We ran r2SCAN shifted to the HSE06 gap on Ce2CdZnAs2O2 in No. 115 and found that its theoretical absorption onset energy minus bandgap is 0.33 eV, its direct-transition absorption onset at α = 10 × 10⁴ cm⁻¹ is 2.08 eV, its α_direct at λ = 589 nm is 11 per μm and its limiting efficiency of a 0.5-micrometre-thick solar cell based on the direct absorption spectrum is 21.9 %.

When K3TlCe2Se6 in No. 12 is calculated with r2SCAN+rVV10 shifted to the HSE06 gap, the theoretical absorption onset energy minus bandgap is 0.15 eV, the direct-transition absorption onset at α = 10 × 10⁴ cm⁻¹ is 1.81 eV, the α_direct at λ = 589 nm is 11 per μm and the limiting efficiency of a 0.5-micrometre-thick solar cell based on the direct absorption spectrum is 27.5 %.

When Na2HfSe3 in No. 12 is calculated with r2SCAN shifted to the HSE06 gap, the theoretical absorption onset energy minus bandgap is 0.46 eV, the direct-transition absorption onset at α = 10 × 10⁴ cm⁻¹ is 3.00 eV, the α_direct at λ = 589 nm is 0.00 per μm and the limiting efficiency of a 0.5-micrometre-thick solar cell based on the direct absorption spectrum is 5.2 %.

We ran r2SCAN+rVV10 shifted to the HSE06 gap on Cs3Sn2I2Cl5 in I4/mmm and found that its theoretical absorption onset energy minus bandgap is 0.00 eV, its direct-transition absorption onset at α = 10 × 10⁴ cm⁻¹ is 2.55 eV, its α_direct at λ = 589 nm is 5.2 per μm and its limiting efficiency of a 0.5-micrometre-thick solar cell based on the direct absorption spectrum is 27.0 %.

We ran r2SCAN+rVV10 shifted to the HSE06 gap on Mg2Al2Se5 in No. 164 and found that its theoretical absorption onset energy minus bandgap is 0.89 eV, its direct-transition absorption onset at α = 10 × 10⁴ cm⁻¹ is 4.13 eV, its α_direct at λ = 589 nm is 0.00 per μm and its limiting efficiency of a 0.5-micrometre-thick solar cell based on the direct absorption spectrum is 7.9 %.

When RbAgUSe3 in No. 63 is calculated with r2SCAN+rVV10 shifted to the HSE06 gap, the theoretical absorption onset energy minus bandgap is 0.35 eV, the direct-transition absorption onset at α = 10 × 10⁴ cm⁻¹ is 2.56 eV, the α_direct at λ = 589 nm is 0.060 per μm and the limiting efficiency of a 0.5-micrometre-thick solar cell based on the direct absorption spectrum is 14.7 %.

We ran r2SCAN shifted to the HSE06 gap on BaNiC2 in Amm2 and found that its theoretical absorption onset energy minus bandgap is 0.36 eV, its direct-transition absorption onset at α = 10 × 10⁴ cm⁻¹ is 1.79 eV, its α_direct at λ = 589 nm is 34 per μm and its limiting efficiency of a 0.5-micrometre-thick solar cell based on the direct absorption spectrum is 22.7 %.

We ran r2SCAN shifted to the HSE06 gap on Li3Y3PaS8 in No. 166 and found that its theoretical absorption onset energy minus bandgap is 0.09 eV, its direct-transition absorption onset at α = 10 × 10⁴ cm⁻¹ is 4.44 eV, its α_direct at λ = 589 nm is 1.8 per μm and its limiting efficiency of a 0.5-micrometre-thick solar cell based on the direct absorption spectrum is 25.5 %.

When LaAuTeS in No. 57 is calculated with r2SCAN+rVV10 shifted to the HSE06 gap, the theoretical absorption onset energy minus bandgap is 0.52 eV, the direct-transition absorption onset at α = 10 × 10⁴ cm⁻¹ is 1.92 eV, the α_direct at λ = 589 nm is 13 per μm and the limiting efficiency of a 0.5-micrometre-thick solar cell based on the direct absorption spectrum is 18.6 %.

We ran r2SCAN shifted to the HSE06 gap on Ag9Ge2O8(NO3) in No. 1 and found that its theoretical absorption onset energy minus bandgap is 0.38 eV, its direct-transition absorption onset at α = 10 × 10⁴ cm⁻¹ is 2.87 eV, its α_direct at λ = 589 nm is 4.4 per μm and its limiting efficiency of a 0.5-micrometre-thick solar cell based on the direct absorption spectrum is 22.9 %.

When SrCaTe2 in No. 194 is calculated with r2SCAN+rVV10 shifted to the HSE06 gap, the theoretical absorption onset energy minus bandgap is 0.76 eV, the direct-transition absorption onset at α = 10 × 10⁴ cm⁻¹ is 3.30 eV, the α_direct at λ = 589 nm is 0.00 per μm and the limiting efficiency of a 0.5-micrometre-thick solar cell based on the direct absorption spectrum is 3.7 %.

We ran r2SCAN+rVV10 shifted to the HSE06 gap on NaTlIn2Br4 in No. 10 and found that its theoretical absorption onset energy minus bandgap is 0.14 eV, its direct-transition absorption onset at α = 10 × 10⁴ cm⁻¹ is 3.15 eV, its α_direct at λ = 589 nm is 1.7 per μm and its limiting efficiency of a 0.5-micrometre-thick solar cell based on the direct absorption spectrum is 20.1 %.

When K2Sc2US6 in No. 12 is calculated with r2SCAN+rVV10 shifted to the HSE06 gap, the theoretical absorption onset energy minus bandgap is 0.03 eV, the direct-transition absorption onset at α = 10 × 10⁴ cm⁻¹ is 3.24 eV, the α_direct at λ = 589 nm is 0.00 per μm and the limiting efficiency of a 0.5-micrometre-thick solar cell based on the direct absorption spectrum is 7.3 %.

We ran r2SCAN+rVV10 shifted to the HSE06 gap on TlSbSe2 in No. 11 and found that its theoretical absorption onset energy minus bandgap is 0.08 eV, its direct-transition absorption onset at α = 10 × 10⁴ cm⁻¹ is 1.68 eV, its α_direct at λ = 589 nm is 24 per μm and its limiting efficiency of a 0.5-micrometre-thick solar cell based on the direct absorption spectrum is 28.1 %.

When Rb3Y3NbS8 in R-3m is calculated with r2SCAN+rVV10 shifted to the HSE06 gap, the theoretical absorption onset energy minus bandgap is 0.16 eV, the direct-transition absorption onset at α = 10 × 10⁴ cm⁻¹ is 1.50 eV, the α_direct at λ = 589 nm is 0.15 per μm and the limiting efficiency of a 0.5-micrometre-thick solar cell based on the direct absorption spectrum is 18.5 %.

When ZrSiTe4 in No. 36 is calculated with r2SCAN+rVV10 shifted to the HSE06 gap, the theoretical absorption onset energy minus bandgap is 0.39 eV, the direct-transition absorption onset at α = 10 × 10⁴ cm⁻¹ is 1.61 eV, the α_direct at λ = 589 nm is 18 per μm and the limiting efficiency of a 0.5-micrometre-thick solar cell based on the direct absorption spectrum is 20.0 %.